DFT results

Formula, Space group, Theory, Basal-plane hole effective mass [mₑ]
RbCmSe4, P4/nbm, r2SCAN+rVV10, 0.40